## barium lead oxide (Ba2PbO3) in P21/c, no. 14
DFT-r2SCAN results
magnetic moment per formula unit: 0.00 μB